{"formula": "F5KPd", "sg": "No. 19", "case": "wavelength: 193", "xc": "HSE06", "HSE06 refractive index at 193 nm": 2.28, "birefringence at 193 nm from the HSE06 band structure": 0.128}